Mg4Zn3CdTe8 in C2 was studied in PET-OMat-S+D3(BJ) (machine-learned potential), where its transverse wave speed cT in a polycrystalline solid equals 1.781 km s⁻¹ and its Debye temperature derived from elastic moduli equals 188.8 K.

AsSeS in P21 was studied in DFT-r2SCAN, where its refractive index nb (E ∥ b) equals 2.491, its n for E ∥ (θ = 44° from z, φ = 0° from x) equals 2.586 and its n for E ∥ (θ = 46° from z, φ = 180° from x) equals 2.691.

Within DFT-r2SCAN, Mg5SbZn3S9 in P1 (distant pair) (remark: doubtful: the cell, or its vacuum, may be too small for this result) is found to have a binding energy Eb of the defect pair (negative for attraction) of -0.039 eV.

GaSb(110) on a cubic SrZrO3(110) substrate was studied in r2SCAN+rVV10 with HSE06 band edges, where its hole barrier from GaSb into SrZrO3 equals 3.91 eV and its electron barrier from SrZrO3 into GaSb equals -0.33 eV.

Within DFT-r2SCAN, Y2PdAu8 in Immm is found to have a ratio of absorption cross-section to particle volume for a small sphere suspended in water at wavelengths of 400 to 700 nm of 19 μm²/μm³ and a ratio of absorption cross-section to particle volume for a small sphere suspended in water at wavelengths of 700 to 1350 nm of 6.8 μm²/μm³.

FeV2Te4 in C2/m was studied in DFT-r2SCAN, where its DOS(EF) equals 0.32 per eV per atom.

Ta4C2PS in P-6m2 was studied in SevenNet-l3i5 (machine-learned potential), where its min. optical phonon freq. at Γ (imag. as negative) equals 40.65 cm⁻¹.

Cu6AlGa in P-6m2 was studied in DFT-PBEsol, where its DOS within ~0.2 eV of EF equals 0.309 states/eV per atom.